Simulation summary

monoclinic LaTa3O9 (C2/m) by r2SCAN (remark: has imaginary modes; without LO-TO splitting) -> top zone-centre optical mode 974 cm^-1